Calculated properties

With r²SCAN+rVV10, we obtain for a film of SrPd5(10-10) [P6/mmm] on CaZrO3(010) [Pnma] a shortest nearest-neighbour distance across the interface of 2.42 Å and a dipole potential step across the interface of -0.09 eV. With r²SCAN+rVV10, we obtain for Ima2 Sr2In2O5(100) on P-4m2 AlInP2(100) [zincblende (110)] a shortest nearest-neighbour distance across the interface of 1.65 Å. With r²SCAN+rVV10, we obtain for a film of Pb(110) [Fm-3m] on AlNbO4(001) [C2/m] a shortest nearest-neighbour distance across the interface of 3.00 Å and a dipole potential step across the interface of 0.244 eV. Calculations on P63/m Nb3Te4(11-20) on Pnma BaSi2O5(100) with r²SCAN+rVV10 yield a shortest nearest-neighbour distance across the interface of 3.37 Å and a dipole potential step across the interface of 0.413 eV. With r²SCAN+rVV10, we obtain for a film of PdCoO2(0001) [R-3m] on NiTiO3(0001) [R-3] a shortest nearest-neighbour distance across the interface of 2.19 Å and a dipole potential step across the interface of 0.80 eV. With r²SCAN+rVV10, we obtain for a film of Ag(100) [Fm-3m] on LaP(100) [Fm-3m] a shortest nearest-neighbour distance across the interface of 2.52 Å and a dipole potential step across the interface of 0.838 eV. With r²SCAN+rVV10, we obtain for a film of Nb(110) [Im-3m] on GdScO3(001) [Pnma] a shortest nearest-neighbour distance across the interface of 2.23 Å and a dipole potential step across the interface of 2.51 eV. Calculations on a film of Cu(111) [Fm-3m] on K2O(111) [Fm-3m] with r²SCAN+rVV10 yield a shortest nearest-neighbour distance across the interface of 3.09 Å and a dipole potential step across the interface of 2.72 eV. Calculations on a film of Zr3Al3C5(0001) [P63/mmc] on Bi2Te2Se(0001) [R-3m] with r²SCAN+rVV10 yield a shortest nearest-neighbour distance across the interface of 2.70 Å. With r²SCAN+rVV10, we obtain for a film of SrNbO3(100) [Pnma] on LaLuO3(100) [Pnma] a shortest nearest-neighbour distance across the interface of 2.05 Å and a dipole potential step across the interface of 0.197 eV. Calculations on Pnma Ir3Si4(100) on R-3m NaTmS2(10-11) with r²SCAN+rVV10 yield a shortest nearest-neighbour distance across the interface of 2.17 Å and a dipole potential step across the interface of 1.61 eV. Calculations on a film of PtCoO2(0001) [R-3m] on BaAgSb(0001) [P63/mmc] with r²SCAN+rVV10 yield a shortest nearest-neighbour distance across the interface of 2.55 Å and a dipole potential step across the interface of 6.29 eV. Calculations on a film of NiGe(001) [Pnma] on KAs(001) [P212121] with r²SCAN+rVV10 yield a shortest nearest-neighbour distance across the interface of 2.52 Å and a dipole potential step across the interface of 3.19 eV. Calculations on a film of Ti8C5(0001) [R-3m] on BaS(100) [Fm-3m] with r²SCAN+rVV10 yield a shortest nearest-neighbour distance across the interface of 2.48 Å and a dipole potential step across the interface of 2.79 eV. Calculations on a film of LaTe(100) [Fm-3m] on Cu2ZnGeSe4(001) [I-42m] with r²SCAN+rVV10 yield a shortest nearest-neighbour distance across the interface of 2.67 Å and a dipole potential step across the interface of -1.61 eV. Calculations on Pm-3m MgAg(110) on P63/mmc Li3P(0001) with r²SCAN+rVV10 yield a shortest nearest-neighbour distance across the interface of 2.55 Å and a dipole potential step across the interface of 1.84 eV.